Nb5Te4(100) surface (I4/m); r2SCAN meta-GGA; surface energy γ: 0.42 J/m²
Ba5Se4Te(100) surface (Immm), 4.7 Å film; PET-OMAD-S (machine-learned potential); surface energy γ: 0.45 J/m²